According to r²SCAN+U, Li2Ni3FeSc2O8 (C2) has a conventional cell volume (32 atoms) of 304.3 Å³.